Simulation summary

Compound & Symmetry & Functional & Result & observed \\
\hline
FePt2Al4 & R-3m & DFT (r2SCAN) & ΔE_hull 3 meV/atom; energy of cohesion 5.19 eV/atom; total density of states (TDOS) at E_F 0.22 per eV per atom; band value of the electronic specific heat coefficient 3.64 mJ/(mol K²); crystallographic density D_x 8.79 g cm⁻³; formation energy with SOC -0.840 eV/atom & - \\
Pd6PtAu3 & #55 & DFT (r2SCAN) & ΔE_hull 47 meV/atom; energy of cohesion 4.09 eV/atom; total density of states (TDOS) at E_F 1.00 per eV per atom; band value of the electronic specific heat coefficient 23.6 mJ/(mol K²); crystallographic density D_x 15 g cm⁻³; formation energy with SOC -0.039 eV/atom & - \\
Sr2MnAlO6 & #225 & r²SCAN+U & ΔE_hull 43 meV/atom; total density of states (TDOS) at E_F 0.24 per eV per atom; band value of the electronic specific heat coefficient 5.6 mJ/(mol K²); crystallographic density D_x 5.34 g cm⁻³ & - \\
RhPt6Ag & #123 & DFT (r2SCAN) & ΔE_hull 24 meV/atom; energy of cohesion 5.31 eV/atom; total density of states (TDOS) at E_F 0.96 per eV per atom; band value of the electronic specific heat coefficient 18.08 mJ/(mol K²); crystallographic density D_x 18.7 g cm⁻³; formation energy with SOC -0.001 eV/atom & - \\
Li6CdPb & R-3m & DFT (r2SCAN) & ΔE_hull 19 meV/atom; energy of cohesion 1.96 eV/atom; total density of states (TDOS) at E_F 0.33 per eV per atom; band value of the electronic specific heat coefficient 6.24 mJ/(mol K²); crystallographic density D_x 4.07 g cm⁻³; formation energy with SOC -0.296 eV/atom & - \\
ScNb2Al4 & #139 & DFT (r2SCAN) & ΔE_hull 17 meV/atom; energy of cohesion 4.91 eV/atom; total density of states (TDOS) at E_F 0.36 per eV per atom; band value of the electronic specific heat coefficient 6.02 mJ/(mol K²); crystallographic density D_x 4.51 g cm⁻³ & - \\
CeS2 & #14 & DFT (r2SCAN) & ΔE_hull 8 meV/atom; energy of cohesion 5.35 eV/atom; total density of states (TDOS) at E_F 0.03 per eV per atom; band value of the electronic specific heat coefficient 0.21 mJ/(mol K²); crystallographic density D_x 5.02 g cm⁻³ & CeS2 (cubic): density 4.9 g/cm³; CeS2 (phase not stated): cohesive energy 385.25 kcal/mol, or 5.5687 eV per atom \\
SrCaAgGe & #216 & DFT (r2SCAN) & ΔE_hull 102 meV/atom; energy of cohesion 3.12 eV/atom; total density of states (TDOS) at E_F 0.54 per eV per atom; band value of the electronic specific heat coefficient 5.12 mJ/(mol K²); crystallographic density D_x 4.87 g cm⁻³ & - \\
ZrWMo14 & Cmmm & DFT (r2SCAN) & ΔE_hull 19 meV/atom; energy of cohesion 5.79 eV/atom; total density of states (TDOS) at E_F 0.49 per eV per atom; band value of the electronic specific heat coefficient 18.4 mJ/(mol K²); crystallographic density D_x 10.53 g cm⁻³; formation energy with SOC -0.005 eV/atom & - \\
In2Sn2S3 & #15 & r²SCAN+rVV10 & ΔE_hull 131 meV/atom; energy of cohesion 3.50 eV/atom; total density of states (TDOS) at E_F 0.03 per eV per atom; band value of the electronic specific heat coefficient 0.49 mJ/(mol K²); crystallographic density D_x 5.35 g cm⁻³; formation energy with SOC -0.429 eV/atom & - \\
CaMg2Zn2In2 & #166 & DFT (r2SCAN) & ΔE_hull 77 meV/atom; energy of cohesion 2.14 eV/atom; total density of states (TDOS) at E_F 0.29 per eV per atom; band value of the electronic specific heat coefficient 4.76 mJ/(mol K²); crystallographic density D_x 4.65 g cm⁻³ & - \\
ScMg3Rh4 & R-3m & DFT (r2SCAN) & ΔE_hull 0.0 meV/atom; energy of cohesion 4.53 eV/atom; total density of states (TDOS) at E_F 0.43 per eV per atom; band value of the electronic specific heat coefficient 8.16 mJ/(mol K²); crystallographic density D_x 7.25 g cm⁻³ & - \\
MgZn4Ga4 & #139 & DFT (r2SCAN) & ΔE_hull 98 meV/atom; energy of cohesion 2.07 eV/atom; total density of states (TDOS) at E_F 0.31 per eV per atom; band value of the electronic specific heat coefficient 6.66 mJ/(mol K²); crystallographic density D_x 6.40 g cm⁻³ & - \\
Pd12CuSn3 & #123 & DFT (r2SCAN) & ΔE_hull 29 meV/atom; energy of cohesion 4.30 eV/atom; total density of states (TDOS) at E_F 0.75 per eV per atom; band value of the electronic specific heat coefficient 28.2 mJ/(mol K²); crystallographic density D_x 11.31 g cm⁻³; formation energy with SOC -0.365 eV/atom & - \\
Y3Pt2Ge4 & #12 & DFT (r2SCAN) & ΔE_hull 3 meV/atom; energy of cohesion 5.41 eV/atom; total density of states (TDOS) at E_F 0.38 per eV per atom; band value of the electronic specific heat coefficient 8.10 mJ/(mol K²); crystallographic density D_x 8.43 g cm⁻³; formation energy with SOC -1.046 eV/atom & - \\
K4Cu3Cl10 & #139 & DFT (r2SCAN) & ΔE_hull 21 meV/atom; energy of cohesion 3.10 eV/atom; total density of states (TDOS) at E_F 0.22 per eV per atom; band value of the electronic specific heat coefficient 9.0 mJ/(mol K²); crystallographic density D_x 2.92 g cm⁻³ & - \\
Ac2IrBr & #166 & r²SCAN+rVV10 & ΔE_hull 0.0 meV/atom; energy of cohesion 5.53 eV/atom; total density of states (TDOS) at E_F 0.26 per eV per atom; band value of the electronic specific heat coefficient 2.40 mJ/(mol K²); crystallographic density D_x 9.17 g cm⁻³; formation energy with SOC -1.306 eV/atom & - \\
Tm2Fe17C3 & #166 & DFT (r2SCAN) & ΔE_hull 50 meV/atom; total density of states (TDOS) at E_F 0.52 per eV per atom; band value of the electronic specific heat coefficient 27.1 mJ/(mol K²); crystallographic density D_x 8.11 g cm⁻³; net magnetisation without the 4f contribution 41.80 μB per formula unit & - \\
TaMn3Ni12 & #123 & DFT (r2SCAN) & ΔE_hull 8 meV/atom; energy of cohesion 4.82 eV/atom; total density of states (TDOS) at E_F 0.55 per eV per atom; band value of the electronic specific heat coefficient 20.8 mJ/(mol K²); crystallographic density D_x 9.55 g cm⁻³; formation energy with SOC -0.230 eV/atom & - \\
Ta5Ga2Ge & #140 & DFT (r2SCAN) & ΔE_hull 43 meV/atom; energy of cohesion 6.51 eV/atom; total density of states (TDOS) at E_F 0.56 per eV per atom; band value of the electronic specific heat coefficient 10.64 mJ/(mol K²); crystallographic density D_x 14 g cm⁻³; formation energy with SOC -0.352 eV/atom & - \\
Ir3In4 & #166 & DFT (r2SCAN) & ΔE_hull 23 meV/atom; energy of cohesion 4.64 eV/atom; total density of states (TDOS) at E_F 0.46 per eV per atom; band value of the electronic specific heat coefficient 7.56 mJ/(mol K²); crystallographic density D_x 13.24 g cm⁻³; formation energy with SOC -0.199 eV/atom & - \\
PrCo2Ga8 & #55 & DFT (r2SCAN) & ΔE_hull 25 meV/atom; total density of states (TDOS) at E_F 0.31 per eV per atom; band value of the electronic specific heat coefficient 8.0 mJ/(mol K²); crystallographic density D_x 7.68 g cm⁻³ & - \\
Ni10ZnP3 & #164 & DFT (r2SCAN) & ΔE_hull 0.0 meV/atom; energy of cohesion 4.58 eV/atom; total density of states (TDOS) at E_F 0.46 per eV per atom; band value of the electronic specific heat coefficient 15.1 mJ/(mol K²); crystallographic density D_x 8.06 g cm⁻³ & - \\
BaBr3 & #11 & r²SCAN+rVV10 & ΔE_hull 38 meV/atom; energy of cohesion 3.55 eV/atom; total density of states (TDOS) at E_F 0.11 per eV per atom; band value of the electronic specific heat coefficient 1.04 mJ/(mol K²); crystallographic density D_x 4.79 g cm⁻³ & - \\
MgPtGe & #62 & DFT (r2SCAN) & ΔE_hull 0.0 meV/atom; energy of cohesion 4.40 eV/atom; total density of states (TDOS) at E_F 0.29 per eV per atom; band value of the electronic specific heat coefficient 2.04 mJ/(mol K²); crystallographic density D_x 9.51 g cm⁻³; formation energy with SOC -0.628 eV/atom & - \\
Sr2LaZn3 & #65 & DFT (r2SCAN) & ΔE_hull 41 meV/atom; energy of cohesion 2.22 eV/atom; total density of states (TDOS) at E_F 0.65 per eV per atom; band value of the electronic specific heat coefficient 9.18 mJ/(mol K²); crystallographic density D_x 5.00 g cm⁻³ & - \\
ThRu2Ge2 & I4/mmm & DFT (r2SCAN) & ΔE_hull 0.0 meV/atom; energy of cohesion 6.00 eV/atom; total density of states (TDOS) at E_F 0.45 per eV per atom; band value of the electronic specific heat coefficient 5.35 mJ/(mol K²); crystallographic density D_x 10.56 g cm⁻³; formation energy with SOC -0.745 eV/atom & - \\
Sc2RuAl & #123 & DFT (r2SCAN) & ΔE_hull 0.0 meV/atom; energy of cohesion 5.11 eV/atom; total density of states (TDOS) at E_F 0.38 per eV per atom; band value of the electronic specific heat coefficient 3.56 mJ/(mol K²); crystallographic density D_x 5.06 g cm⁻³ & - \\
ZrCuGe2 & #129 & DFT (r2SCAN) & ΔE_hull 0.0 meV/atom; energy of cohesion 4.84 eV/atom; total density of states (TDOS) at E_F 0.40 per eV per atom; band value of the electronic specific heat coefficient 3.80 mJ/(mol K²); crystallographic density D_x 7.55 g cm⁻³ & - \\
Pd7ZnSb2 & #139 & DFT (r2SCAN) & ΔE_hull 70 meV/atom; energy of cohesion 3.92 eV/atom; total density of states (TDOS) at E_F 0.34 per eV per atom; band value of the electronic specific heat coefficient 8.0 mJ/(mol K²); crystallographic density D_x 10.1 g cm⁻³; formation energy with SOC -0.391 eV/atom & - \\
MnPt3 & P63/mmc & DFT (r2SCAN) & ΔE_hull 72 meV/atom; energy of cohesion 5.51 eV/atom; total density of states (TDOS) at E_F 0.83 per eV per atom; band value of the electronic specific heat coefficient 7.80 mJ/(mol K²); crystallographic density D_x 17.65 g cm⁻³; formation energy with SOC -0.420 eV/atom & - \\
Hg2Tl6Sb & #189 & DFT (r2SCAN) & ΔE_hull 9 meV/atom; energy of cohesion 1.80 eV/atom; total density of states (TDOS) at E_F 0.26 per eV per atom; band value of the electronic specific heat coefficient 5.58 mJ/(mol K²); crystallographic density D_x 10.52 g cm⁻³; formation energy with SOC -0.003 eV/atom & - \\